First-principles data

Calculations on FeHgF3 (C2/m, monoclinic) with r2SCAN+U yield a net magnetic moment of 0.00 μB/formula unit.
With r2SCAN meta-GGA, we obtain for stannite Cu2MnSnS4 (I-42m) a net magnetic moment of 0.00 μB/formula unit.
Calculations on Ni4PtFe3 (P4/mmm, tetragonal) with DFT (PBEsol) (remark: another spin order may be lower) yield a net magnetic moment of 11.31 μB/formula unit.
Calculations on Pd22Se3 (C222) with r2SCAN meta-GGA (remark: the magnetic order is undecided) yield a net magnetic moment of 5.35 μB/formula unit.
Calculations on Al6Pd3Fe2 (P-3m1, trigonal) with r2SCAN meta-GGA yield a net magnetic moment of 0.00 μB/formula unit.
Calculations on ReSTe (P-6m2, hexagonal) with PBE+D3(BJ) yield a net magnetic moment of 0.26 μB/formula unit.
Calculations on MnBaF6 (R-3m, rhombohedral) with r2SCAN meta-GGA yield a net magnetic moment of 3.00 μB/formula unit.
With r2SCAN meta-GGA, we obtain for double perovskite YBa2SbO6 (Fm-3m, cubic) a net magnetic moment of 0.00 μB/formula unit.